DFT results

formula; symmetry; case; method; result
MgHf4TiNi6; Imm2; -0.5% biaxial strain in the (001) plane; r2SCAN; "d_max from Ni to its first coordination shell 3.182 Å; lattice strain Δd/d0 of the (001) planes 0.595 %"
Cu2 Mg3 Ni1 Y6; Cmmm, No. 65; biaxially strained by +1% in the (010) plane; r2SCAN; "d_max from Ni to its first coordination shell 2.974 Å; lattice strain Δd/d0 of the (010) planes -0.889 %"